With r2SCAN, we obtain for Cs2Ni3S4 (No. 69) a unit cell volume (Z = 4) of 883.4 Å³. With rVV10, we obtain for MoSnPtS6 (No. 8) a unit cell volume of 379.4 Å³ and a number of formula units Z of 2. With r2SCAN, we obtain for TiNiH (No. 51) a unit cell volume (Z = 2) of 56.94 Å³. With r2SCAN, we obtain for Y15MoO18(O2)7 (Cm) a unit cell volume (96 atoms) of 1230 Å³. With r²SCAN+rVV10, we obtain for Nb3Ir (No. 223) a unit cell volume of 135.4 Å³ and a number of formula units Z of 2. Calculations on SiBr4 (silicon tetrabromide) (No. 217) with r²SCAN+D4 yield a unit cell volume of 390.4 Å³ and a number of formula units Z of 2. Calculations on Ba2RhTaO6 (Fm-3m) with Hartree-Fock yield a unit cell volume (40 atoms) of 543.5 Å³. Calculations on Eu3ZrBi3Sb2 (No. 193) with PBE+U yield a unit cell volume (18 atoms) of 549.9 Å³. With WC, we obtain for chalcopyrite zinc tin arsenide a unit cell volume (Z = 4) of 400.8 Å³ and a volume per atom of 25.05 Å³. With r²SCAN+rVV10, we obtain for CsLi3Ba4Sb3 (P-6m2) a unit cell volume (Z = 1) of 451.5 Å³. With PBEsol, we obtain for ordered Sc0.25Ga0.5Al0.25N (No. 6) a unit cell volume (8 atoms) of 94.59 Å³ and a volume per atom of 11.82 Å³. With HSE06, we obtain for Co4AsP3SeS3 (R3) a unit cell volume (hexagonal axes) of 493.4 Å³ and a number of formula units Z of 3. With PBEsol, we obtain for Mg2CdZn2Te5 (No. 44) a unit cell volume of 625.8 Å³ and a number of formula units Z of 2. With r²SCAN+U, we obtain for inverse spinel nickel ferrite (No. 74) a unit cell volume of 301.3 Å³ and a number of atoms in the cell of 28. Calculations on YFe2P2 (No. 139) with HSE06 yield a unit cell volume (10 atoms) of 133.9 Å³. Calculations on ScTaC2 (No. 166) with PET-OMAD-S (machine-learned potential) yield a unit cell volume (hexagonal axes) of 137.3 Å³, a number of formula units Z of 3 and a volume per atom of 11.44 Å³. Calculations on Ga6As4O15 (No. 2) with r2SCAN yield a unit cell volume (Z = 1) of 355.5 Å³ and a volume per atom of 14.22 Å³. Calculations on Sr2Mo2O7 (No. 160) with r2SCAN yield a unit cell volume (hexagonal axes, 66 atoms) of 881.8 Å³. With PET-OMAD-S (machine-learned potential), we obtain for Ni3P-type Ta3Ge a unit cell volume (32 atoms) of 543.2 Å³. With r2SCAN, we obtain for BaGeTeO6 (No. 149) a unit cell volume of 132.2 Å³ and a number of atoms in the cell of 9. Calculations on MgTaNi2 (No. 123) with LAK yield a unit cell volume of 61.31 Å³, a number of atoms in the cell of 4 and a volume per atom of 15.33 Å³. Calculations on Hf2ZrSnS8 (No. 121) with MACE-MPA-0+D3(BJ) (machine-learned potential) yield a unit cell volume of 485.1 Å³ and a number of formula units Z of 2. With PBEsol, we obtain for θ-Al2O3 (C2/m) a unit cell volume of 188.5 Å³ and a number of formula units Z of 4. With PBEsol, we obtain for TiTaNbC3 (I4mm) a unit cell volume of 127.6 Å³ and a number of formula units Z of 2.